Simulation summary

With optPBE-vdW, we obtain for FeNiAg2 (P4mm) an orbital moment m_orb of the most strongly magnetic element of 0.079 μ_B.